Calculated properties

| Compound | Space group | Case | Theory | Remark | Directionally averaged hole effective mass (harmonic mean) [m_e] |
|---|---|---|---|---|---|
| Sc2Se3 | C2/m, monoclinic | - | DFT (r2SCAN) | - | 0.712 |
| C6Al2Cl10N2Se4 | P-1, triclinic | - | DFT (LDA) | doubtful | 2.945 |
| C3BrN | P21/m | at 8 GPa | r2SCAN+D3(BJ) | doubtful | 0.843 |
| CdHg3S2Te2 | Amm2 | - | hybrid DFT (HSE06) | doubtful: the gap is so narrow that the bands may be inverted | 0.075 |